{"compound": "Mn3O(SeO3)3", "space_group": "C2/m", "method": "r²SCAN+U", "net magnetic moment [μB/atom]": 0.19}
{"compound": "TlAg2CrCl8 (thallium silver chromium chloride)", "space_group": "P2/m", "method": "r²SCAN+U+rVV10 shifted to the HSE06 gap", "refractive index at 589 nm (at 42° from a)": 2.32, "refractive index at 589 nm (along b)": 2.43, "refractive index at 589 nm (at 45° from c)": 3.21}
{"compound": "Ho2O2(CN2)", "space_group": "P-3m1", "method": "r²SCAN+rVV10", "remark": "4f moments left out", "net magnetic moment [μB/atom]": 0.00}
{"compound": "C17H38N4O3", "space_group": "P1", "method": "r²SCAN+rVV10", "elastic constant (C11) [GPa]": 15.6, "elastic constant (C12) [GPa]": 5.9, "elastic constant (C13) [GPa]": 6.9, "elastic constant (C22) [GPa]": 15.9, "elastic constant (C23) [GPa]": 6.6, "elastic constant (C33) [GPa]": 19.0}
{"compound": "intermetallic Hf2Zn3Al", "space_group": "Pmm2", "method": "r²SCAN", "interband ε2 (0.5 eV)": 35, "interband ε2 (0.75 eV)": 26, "interband ε2 (1 eV)": 23, "interband ε2 (1.25 eV)": 23, "interband ε2 (1.5 eV)": 23, "interband ε2 (2 eV)": 16}
{"compound": "TlHfS2Cl", "space_group": "P21/m", "method": "evGW@r²SCAN", "calculated smallest direct gap [eV]": 3.025}
{"compound": "intermetallic MgCoGa (011) surface", "space_group": "Imma", "method": "GGA-PBEsol", "surface energy [J/m2]": 1.28}
{"compound": "intermetallic Sr4Ir2Ga3", "space_group": "C2/m", "method": "r²SCAN", "formation energy [eV/atom]": -0.48}
{"compound": "NbO (niobium oxide)", "space_group": "Pm-3m", "system": "+1% biaxial strain in the (110) plane", "method": "SevenNet-0 (machine-learned potential)", "lowest optical phonon at the zone centre (negative if imaginary) [cm⁻¹]": 54.36}
{"compound": "AgCu2PdCl6 (silver copper palladium chloride)", "space_group": "R-3", "method": "HSE", "calculated gap of one spin [eV]": 1.60}
{"compound": "Sc5Ga", "space_group": "Cmmm", "method": "r²SCAN", "mean Bader basin volume (Sc) [Å³]": 19.0, "mean Bader basin volume (Ga) [Å³]": 35.5}
{"compound": "MgPd3B", "space_group": "C2", "method": "r²SCAN", "plasma frequency [eV]": 3.55, "rms Fermi velocity [×10⁵ m/s]": 5.40, "resistivity times mean free path [×10⁻¹⁶ Ω m²]": 22.5, "lowest plasma frequency [eV]": 3.01, "highest plasma frequency [eV]": 4.37, "resistivity times mean free path along best axis [×10⁻¹⁶ Ω m²]": 16.3}
{"compound": "La2Pd3Ge4Si", "space_group": "P-4m2", "method": "r²SCAN", "mean Bader charge (La) [e]": 1.58, "mean Bader charge (Pd) [e]": -0.80, "mean Bader charge (Ge) [e]": -0.14, "mean Bader charge (Si) [e]": -0.21}
{"compound": "InGaF6", "space_group": "R-3", "method": "r²SCAN", "electron Frohlich coupling": 3.39, "electron polaron binding [meV]": 177, "electron polaron mass [m_e]": 1.1, "mean longitudinal polar phonon [meV]": 50}
{"compound": "EuZn2GaSi (europium zinc gallium silicide)", "space_group": "I4mm", "method": "TM", "net magnetic moment [μB/atom]": 1.37}
{"compound": "Y5Bi4As (yttrium bismuth arsenide)", "space_group": "I4/mmm", "method": "r²SCAN+rVV10", "plasma frequency [eV]": 1.72, "rms Fermi velocity [×10⁵ m/s]": 5.46, "resistivity times mean free path [×10⁻¹⁶ Ω m²]": 94.6, "lowest plasma frequency [eV]": 1.69, "highest plasma frequency [eV]": 1.78, "resistivity times mean free path along best axis [×10⁻¹⁶ Ω m²]": 86.8}